PBEsol gives MoCo2B4 in Immm a unit-cell volume of 112.2 Å³ and a number of atoms in the cell of 14.
HSE06+D3 gives TiAs2S6 in R3 a unit-cell volume (hexagonal axes) of 659.6 Å³ and a number of formula units Z of 3.
rev-vdW-DF2 gives CdHg5O6 in P-1 a unit-cell volume of 191.5 Å³ and a number of formula units Z of 1.
PET-OMat-S+D3(BJ) (machine-learned potential) gives ZrSHCl in R3m a unit-cell volume (hexagonal axes) of 199.1 Å³ and a number of atoms in the cell of 12.